Computed values

Compound  Space group  Theory  Remark  Net moment [μB/formula unit]
hexagonal Mn2SnSi  P-6m2  LDA  another spin order may be lower  3.24
orthorhombic LaNiGe3  Cmmm  r2SCAN  -  0.00
tetragonal BaHgF4  I41/amd  r2SCAN+rVV10  -  0.00
trigonal CoAg  P3m1  LDA  another spin order may be lower  1.63
rhombohedral copper chromium diselenide (CuCrSe2)  R3m  HSE12s  other calculations of this phase find no net moment  3.0
trigonal Hf3GeSe7  P-3  r2SCAN  -  0.00
tetragonal Nb6VZn  I4/mmm  r2SCAN  -  0.00
Fe3Sb  I4/mmm  r2SCAN  -  7.93
La6SbO12  R-3  r2SCAN  -  1.00
hexagonal KTi12Sn2Bi4Sb8  P6/mmm  r2SCAN  -  0.00
cubic Fe5Co3  Im-3m  r2SCAN  -  19.03
monoclinic NaVO2F2  P2/c  r2SCAN  -  0.00
orthorhombic MgCuO2  Ama2  PBE  another spin order may be lower  0.91
monoclinic Co5Pt2  C2/m  r2SCAN  -  10.31
orthorhombic La2Al3Ge4  Cmce  r2SCAN  -  0.00
Cr2Se2BrCl  Pmm2  r2SCAN+rVV10  the magnetic order is undecided  6.0